* cubic BAs (space group F-43m, cubic), As interstitial (As_i): r2SCAN with HSE06 band edges zero phonon line (hole capture at charge -1) 0.96 eV, mean phonon energy (hole capture at charge -1) 52 meV
* BiInO3 (space group Pna21), O vacancy, site 4a at 0.17 0.16 0.23: r2SCAN with HSE06 band edges (remark: further charges may be stable) zero phonon line (hole capture at charge 0) 2.21 eV, relaxation energy (hole capture at charge 0) 0.93 eV, mean phonon energy (hole capture at charge 0) 37 meV, lower bound on the Huang Rhys factor (hole capture at charge 0) 25.4, classical barrier to nonradiative capture (hole capture at charge 0) 0.44 eV, emission peak if radiative (hole capture at charge 0) 1.28 eV